Calculated properties

crystal; space group; method; result
SrIn2(P2O7)2; C2/c; r²SCAN + SOC; r2SCAN gap with the coupling 4.67 eV
YAu₂Al₂; I4/mmm; r2SCAN; states at Fermi level with spin-orbit coupling 0.46 per eV per atom